Calculated properties

According to r2SCAN, Hf3Se4 (space group P63/m) has an interband ε2 (3 eV) of 5.5 and an interband ε2 (5 eV) of 6.5.
At the r2SCAN level, Zr (space group Ibam) shows an interband ε2 (0.5 eV) of 67, an interband ε2 (0.75 eV) of 49, an interband ε2 (1 eV) of 40, an interband ε2 (1.25 eV) of 36, an interband ε2 (1.5 eV) of 35 and an interband ε2 (2 eV) of 29.
At the r2SCAN level, Sr₃Zn₄Ge₂ (space group C2/m) shows an interband ε2 (0.5 eV) of 15, an interband ε2 (0.75 eV) of 9.5, an interband ε2 (1 eV) of 13, an interband ε2 (1.25 eV) of 23, an interband ε2 (1.5 eV) of 25 and an interband ε2 (2 eV) of 13.
At the r2SCAN+rVV10 level, HgSn₃SbAs (space group P2₁/m) shows an interband ε2 (3 eV) of 8.0 and an interband ε2 (5 eV) of 3.1.
According to r2SCAN, Ta₂Rh₃Zn (space group P3̄m1) has an interband ε2 (3 eV) of 18 and an interband ε2 (5 eV) of 13.
At the r2SCAN level, Sr₃Pt₈Ag (space group R3m) shows an interband ε2 (0.5 eV) of 56, an interband ε2 (0.75 eV) of 44, an interband ε2 (1 eV) of 25, an interband ε2 (1.25 eV) of 25, an interband ε2 (1.5 eV) of 32 and an interband ε2 (2 eV) of 19.
According to r2SCAN, Sr4Zn2Ga (space group R-3m) has an interband ε2 (0.5 eV) of 64, an interband ε2 (0.75 eV) of 56, an interband ε2 (1 eV) of 39, an interband ε2 (1.25 eV) of 26, an interband ε2 (1.5 eV) of 16 and an interband ε2 (2 eV) of 9.5.
According to r2SCAN, SrNi₂Zn (space group R3m) has an interband ε2 (0.5 eV) of 18, an interband ε2 (0.75 eV) of 17, an interband ε2 (1 eV) of 20, an interband ε2 (1.25 eV) of 15, an interband ε2 (1.5 eV) of 17 and an interband ε2 (2 eV) of 14.
At the r2SCAN level, Cr3Rh3Ir2 (space group Immm) shows an interband ε2 (3 eV) of 27 and an interband ε2 (5 eV) of 6.8.
At the r2SCAN+rVV10 level, Ba₂ScTaSe₆ (space group R3̄m) shows an interband ε2 (3 eV) of 5.7 and an interband ε2 (5 eV) of 6.8.
At the r2SCAN level, CaMg₂Pd₄Sn (space group R3̄m) shows an interband ε2 (0.5 eV) of 42, an interband ε2 (0.75 eV) of 36, an interband ε2 (1 eV) of 24, an interband ε2 (1.25 eV) of 22, an interband ε2 (1.5 eV) of 15 and an interband ε2 (2 eV) of 11.
At the r2SCAN level, Cu2Zn8Ga (space group C2/m) shows an interband ε2 (0.5 eV) of 77, an interband ε2 (0.75 eV) of 51, an interband ε2 (1 eV) of 70, an interband ε2 (1.25 eV) of 63, an interband ε2 (1.5 eV) of 47 and an interband ε2 (2 eV) of 42.
According to r2SCAN, TaAl₂ (space group Cmcm) has an interband ε2 (3 eV) of 15 and an interband ε2 (5 eV) of 13.
According to r2SCAN, Sr₂Au₃Ga₄Ge (space group P4̄m2) has an interband ε2 (3 eV) of 9.8 and an interband ε2 (5 eV) of 5.4.
According to r2SCAN, Y₂NiPt (space group Pmc2₁) has an interband ε2 (0.5 eV) of 35, an interband ε2 (0.75 eV) of 47, an interband ε2 (1 eV) of 37, an interband ε2 (1.25 eV) of 29, an interband ε2 (1.5 eV) of 25 and an interband ε2 (2 eV) of 18.
According to r2SCAN, TaNb₂Ir (space group P4₂/mmc) has an interband ε2 (3 eV) of 20 and an interband ε2 (5 eV) of 12.